{"formula": "OPaS", "sg": "P4/nmm", "xc": "r2SCAN", "ΔH_f [eV/atom]": -2.96}